First-principles data

cubic calcium titanium trioxide by B3LYP => calculated smallest direct band-gap energy Eg,dir 4.16 eV [observed: CaTiO3 (orthorhombic perovskite, Pnma): smallest direct gap = 3.5 eV (Gamma-Gamma, approximate)]
tetragonal AuGa3La2Pd4 (No. 115) by r²SCAN => elastic constant C11 113 GPa, elastic constant C12 89.5 GPa, elastic constant C13 111 GPa, elastic constant C33 123 GPa, elastic constant C44 21.9 GPa, elastic constant C66 6.3 GPa
K2SiAs2 (Ibam) by r²SCAN+rVV10 => square root of the per-axis mean-square displacement (MSD) of K at 298 K 0.155 Å, square root of the per-axis mean-square displacement (MSD) of Si at 298 K 0.110 Å, square root of the per-axis mean-square displacement (MSD) of As at 298 K 0.127 Å
cubic BRu6Ta2 (No. 225) by r²SCAN => bare conduction-electron plasma energy Ep 4.87 eV, position of the lowest plasmon resonance 12.64 eV, solar absorptance of an opaque sample 41 %, visible light transmittance of a 10 nm film 11 %, average interband ε₂ between 800 and 2500 nm 36
trigonal Al3CuY2 (No. 156) by r²SCAN => electric field gradient Vzz at Cu 2.90 ×10²¹ V/m², electric field gradient asymmetry η at the copper nucleus 0.00, absolute value of eQV_zz/h at the copper nucleus 15.4 MHz, maximum copper nuclear quadrupole resonance (NQR) frequency 7.71 MHz
tantalum borate (100) (I4_1/amd) on top of copper indium sulfide (101) (I-42d) by r²SCAN+rVV10 => W_sep 0.604 J/m², minimum distance across the interface d_min 2.20 Å, interface dipole barrier -0.000796 eV
monoclinic Se3TaV (No. 12) by r²SCAN+rVV10 shifted to the HSE06 gap => refractive index n (λ → ∞) 4.16, ion-clamped dielectric constant 17.3, n at 589 nm 3.37, birefringence in the long-wavelength limit 1.418, optical birefringence at 589 nm 0.167, lowest photon energy with direct absorption coefficient α_dir ≥ 1 μm⁻¹ 0.67 eV
IrAlSc (Sc fraction 0.267) (No. 221), random substitutional alloy by r²SCAN => average nearest-neighbor distance d(Ir–Al) 2.63 Å, average nearest-neighbor distance d(Ir–Sc) 2.69 Å
orthorhombic Ag2CdSe2SiTe2 (No. 42), for T = 300 K by r²SCAN+rVV10 => lattice thermal conductivity (kL) 0.47 W/m-K, lattice thermal conductivity without isotope scattering 0.48 W/m-K, κph with boundary scattering for 100 nm grains 0.42 W/m-K, thermal diffusivity of the lattice 0.34 mm²/s, constant-volume heat capacity 1.40 MJ/(m³ K), heat-capacity-weighted anharmonic linewidth (% of frequency) 7.5
HfNbMo2 (Fm-3m) by r²SCAN => interband part of Im ε(ω) at a photon energy of 3 eV 21, interband part of Im ε(ω) at a photon energy of 5 eV 16
cubic B6Ni20Ta3 (No. 225) by r²SCAN => nearest-neighbour bond length d(Ni–B) 2.06 Å, nearest-neighbour bond length d(Ta–Ni) 2.44 Å
hexagonal CrGeNb (No. 189), gallium dissolved at low concentration by r²SCAN (remark: it replaces Ge) => ΔH_sol at saturation 0.73 eV, relaxation volume ΔV_rel -0.5 Å³ per solute atom
trigonal diarsenic triselenide (No. 164) by HSE06+D3(BJ) => calculated Eg (direct) 0.919 eV [observed: As2Se3 (phase not stated): smallest direct gap = 2.0 eV (single crystal, 300 K, optical absorption)]
trigonal AmBr6Cs2 (No. 164) by HSE => calculated band gap 0.73 eV
monoclinic Rb2Na2CmO4 (No. 12) by r²SCAN shifted to the HSE06 gap => calculated offset of the absorption onset above the band gap 0.04 eV, lowest photon energy with direct absorption coefficient α_dir ≥ 10 μm⁻¹ 2.94 eV, direct absorption coefficient at 589 nm 0.73 per μm, ideal solar cell efficiency η (thickness L = 0.5 μm, direct absorption) 22.9 %
orthorhombic BaP10 (No. 36), interstitial H atom by r²SCAN with HSE06 band edges => (+1/-1) CTL above the VBM 1.61 eV, (+1/-1) CTL below the CBM 0.33 eV
triclinic Nb3S5 (No. 1), hole carriers by HSE06+SOC => S (300 K, doping 1e+18 cm⁻³) 20 uV/K, S (300 K, doping 1e+19 cm⁻³) 25 uV/K, S (300 K, doping 1e+20 cm⁻³) 45 uV/K, S (300 K, doping 1e+21 cm⁻³) 19 uV/K
Cu3(AsO4)2 (P-1), neutral As vacancy, As-rich by r²SCAN => formation energy E_f 7.44 eV
hexagonal As4MoNa6 (No. 186) by r²SCAN+rVV10 => electron effective mass for density of states calculations 6.6 m_0, NC (300 K) 4.2e+20 per cm³, energy of the next conduction band above the lowest one 0.00 eV, effective hole mass 1.7 m_0, hole DOS effective mass 5.0 m_0, valence band effective density of states Nv at 300 K 2.8e+20 per cm³
Ag2BeGeSe4 (I-4) by r²SCAN => bulk elastic modulus 59 GPa
weberite-type AlF7Na2Zn, n-type carriers by r²SCAN+SOC => S (600 K, doping 1e+18 cm⁻³) -508 uV/K, S (600 K, doping 1e+19 cm⁻³) -312 uV/K, S (600 K, doping 1e+20 cm⁻³) -134 uV/K
orthorhombic AgAu4Zn8 (No. 25) by r²SCAN => g(EF) 0.25 per eV per atom
rhombohedral AlAsGa6P6 (No. 160) by SevenNet-0+D3(BJ) (machine-learned potential) => lowest optical-branch frequency at the BZ center (negative for an imaginary mode) 34.43 cm^-1
orthorhombic NbPd6Ta (No. 25) by r²SCAN => calculated band gap with SOC 0.00 eV
orthorhombic AgAuPdSe (No. 38), 1/1 SL by HSE => calculated band gap 0.00 eV
tetragonal manganese gallium sulfide (No. 82), for T = 300 K by r²SCAN => frequency below which phonons contribute 50% of κL in 100 nm grains 60 cm^-1, frequency below which phonons contribute 90% of κL in 100 nm grains 101 cm^-1
monoclinic Ag2S4SbY (No. 10) by r²SCAN => energy offset between the first and second valence bands 0.98 eV
ErCd2 (P6/mmm) by r²SCAN => mean Bader charge on erbium atoms 1.43 e, mean Bader charge on cadmium atoms -0.71 e
tetragonal AgGeInS4 (No. 82) by r²SCAN+rVV10 => elastic constant C16 -0.1 GPa
hexagonal Cu3Sn (No. 194), under biaxial strain of +3% in the (11-20) plane, other dimensions fixed by LDA (VWN) => mean density of states in a window of roughly ±0.2 eV centred on EF 0.295 states/eV per atom
trigonal Br6Mg2Sr (No. 162) by r²SCAN+rVV10 => Bader volume averaged over Sr sites 19.8 Å3, Bader volume averaged over Mg sites 5.9 Å3, Bader volume averaged over Br sites 39.0 Å3
orthorhombic BrCl2HgRb (No. 63) by r²SCAN+rVV10 => E_hull 33 meV/atom, E_coh per atom 2.47 eV per atom, mass density 4.65 g/cm^3, SOC-corrected formation energy -1.331 eV per atom